Computed values

| formula | symmetry | method | result |
|---|---|---|---|
| EuZn2Si2O7 | Cmcm, #63 | r²SCAN | Bader partial charge averaged over Eu sites 1.69 e; Bader partial charge averaged over Zn sites 1.36 e; Bader partial charge averaged over Si sites 3.31 e; Bader partial charge averaged over O sites -1.57 e |
| Ta5Rh4Ir | P4/mmm, #123 | r²SCAN | Bader partial charge averaged over Ta sites 1.13 e; Bader partial charge averaged over Rh sites -1.09 e; Bader partial charge averaged over Ir sites -1.30 e |
| CuPtSe4 | P2/m, #10 | r²SCAN | Bader partial charge averaged over Cu sites 0.50 e; Bader partial charge averaged over Pt sites 0.14 e; Bader partial charge averaged over Se sites -0.16 e |
| Ba2Mg5In5 | Pmmm, #47 | r²SCAN | Bader partial charge averaged over Ba sites 1.16 e; Bader partial charge averaged over Mg sites 1.12 e; Bader partial charge averaged over In sites -1.59 e |
| CeRhAs | Pnma, #62 | r²SCAN | Bader partial charge averaged over Ce sites 1.56 e; Bader partial charge averaged over Rh sites -0.73 e; Bader partial charge averaged over As sites -0.83 e |
| D03 Fe3Ge | - | r²SCAN | Bader partial charge averaged over Fe sites 0.11 e; Bader partial charge averaged over Ge sites -0.33 e |
| GaSn4Se6 | Cc, #9 | r²SCAN+rVV10 | Bader partial charge averaged over Ga sites 1.05 e; Bader partial charge averaged over Sn sites 0.95 e; Bader partial charge averaged over Se sites -0.81 e |
| NbNiPt5 | P4/mmm, #123 | r²SCAN | Bader partial charge averaged over Nb sites 1.77 e; Bader partial charge averaged over Ni sites 0.40 e; Bader partial charge averaged over Pt sites -0.44 e |
| C14H13BrHgI2N4 | P-1, #2 | r²SCAN+rVV10 | Bader partial charge averaged over Hg sites 0.65 e; Bader partial charge averaged over C sites 0.31 e; Bader partial charge averaged over N sites -1.31 e; Bader partial charge averaged over H sites 0.10 e; Bader partial charge averaged over I sites -0.41 e; Bader partial charge averaged over Br sites -0.09 e |
| zinc orthotitanate (Zn2TiO4) | C2/m, #12 | r²SCAN | Bader partial charge averaged over Zn sites 1.32 e; Bader partial charge averaged over Ti sites 2.37 e; Bader partial charge averaged over O sites -1.25 e |
| Ag2PdF6 | P4_2/mnm, #136 | r²SCAN | Bader partial charge averaged over Ag sites 0.94 e; Bader partial charge averaged over Pd sites 1.78 e; Bader partial charge averaged over F sites -0.61 e |
| V10Mo | C2/m, #12 | r²SCAN | Bader partial charge averaged over V sites 0.11 e; Bader partial charge averaged over Mo sites -1.13 e |
| LiH2Cl | Amm2, #38 | r²SCAN+rVV10 | Bader partial charge averaged over Li sites 0.90 e; Bader partial charge averaged over H sites -0.01 e; Bader partial charge averaged over Cl sites -0.89 e |
| Fe2HfSi | Fm-3m | r²SCAN | Bader partial charge averaged over Fe sites -0.55 e; Bader partial charge averaged over Hf sites 1.42 e; Bader partial charge averaged over Si sites -0.32 e |
| SrCu4F12 | Im-3 | r²SCAN | Bader partial charge averaged over Sr sites 1.72 e; Bader partial charge averaged over Cu sites 1.64 e; Bader partial charge averaged over F sites -0.69 e |
| baryte (barium sulfate) | - | r²SCAN | Bader partial charge averaged over Ba sites 1.73 e; Bader partial charge averaged over S sites 4.07 e; Bader partial charge averaged over O sites -1.45 e |